rhombohedral oxyfluoride-structured YOF(0001) with an Ag(001) overlayer
functional: r2SCAN+rVV10
remark: this method failed a lab check: a work of adhesion's change between two substrates
work of separation: 0.45 J/m²
work of adhesion (at most twice the metal's surface energy): 0.45 J/m²
contact angle: 131 degrees

Mg(0001)/LiGa(111) junction
functional: r2SCAN+rVV10
work of separation: 0.808 J/m²
shortest distance across: 2.67 Å
contact potential: 0.750 eV

IrF3(01-12)/rhombohedral Al2O3(01-12) junction, lattice match 2
functional: r2SCAN+rVV10
work of separation: 1.85 J/m²
shortest distance across: 1.72 Å
interface dipole: 2.52 eV

Ag(111) on LaPO4(001) (monazite structure)
functional: r2SCAN+rVV10
remark: this method failed a lab check: a work of adhesion's change between two substrates
work of separation: 0.58 J/m²
work of adhesion (at most twice the metal's surface energy): 0.58 J/m²
contact angle: 122 degrees